formula, space group, theory, result
KSn2AsBr2, P-6m2, rev-vdW-DF2, cell volume V (6 atoms) 185.4 Å³
sodium manganese tin selenide (Na2MnSnSe4), I-4, PBEsol, cell volume V (Z = 2) 450.0 Å³
Mg2Cd5Se7, R3m, r2SCAN, "cell volume V (hexagonal axes, Z = 3) 1181 Å³"
Ca3CdZnAs2S2, R3m, r2SCAN+rVV10, cell volume V (hexagonal axes) 611.3 Å³; number of formula units Z 3
Sc2ZrZnCu2Al3, Amm2, PBEsol, cell volume V 299.0 Å³; number of formula units Z 2; volume per atom 16.61 Å³
hafnium zirconium molybdenum silicide (HfZrMo2Si2), Cm, rMS-RPBEl, cell volume V 197.8 Å³; number of formula units Z 2; volume per atom 16.49 Å³
Ti3Ru3SiSb2, P-62m, r2SCAN, cell volume V (Z = 1) 146.2 Å³; volume per atom 16.25 Å³
alpha-LiGaO2, -, HSE06, "cell volume V (hexagonal axes, 12 atoms) 105.5 Å³"
cesium lithium palladium hydride (CsLiPdH2), I4mm, PBEsol, cell volume V 188.1 Å³; number of atoms in the cell 10
SiTiN2O, I4mm, PBEsol, cell volume V 123.9 Å³; number of atoms in the cell 10
GeSi2O6, C2/c, HSE06, cell volume V (36 atoms) 535.0 Å³
ZnHgSSe, Cc, PBEsol, cell volume V 379.1 Å³; number of formula units Z 4
nickel tin sulfide (Ni5SnS2), I4/mmm, r2SCAN+rVV10, cell volume V (16 atoms) 228.2 Å³; volume per atom 14.26 Å³
tin bismuth telluride (SnBiTe3), P-31m, vdW-DF-C09, cell volume V (10 atoms) 351.8 Å³; volume per atom 35.18 Å³
CsTaSb2O8, C2/m, PBEsol, cell volume V (24 atoms) 468.8 Å³
SnGe2Si, R3m, r2SCAN, "cell volume V (hexagonal axes, 12 atoms) 298.9 Å³"
cobalt titanium sulfide (CoTi3S6), P-31c, r2SCAN, cell volume V 342.4 Å³; number of formula units Z 2; volume per atom 17.12 Å³
sodium cadmium phosphide (NaCdP), P6_3mc, PBEsol, cell volume V (6 atoms) 149.9 Å³
SrAlO3, Pm-3m, HSE06, cell volume V (5 atoms) 54.56 Å³
Bi2InGaO6, R3, r2SCAN, "cell volume V (hexagonal axes, 30 atoms) 399.0 Å³"
titanium tantalum aluminum nitride (TiTaAlN), P-6m2, HSE06, cell volume V (Z = 2) 106.7 Å³
Pb4V2O4(Se2O5)(SeO3)4, Fdd2, r2SCAN+rVV10, cell volume V (264 atoms) 3876 Å³
Zn2Be2TeSe3, Pc, r2SCAN, cell volume V 338.2 Å³; number of formula units Z 2
CuV(PO4)2, P-1, r2SCAN+U+rVV10, cell volume V (12 atoms) 129.4 Å³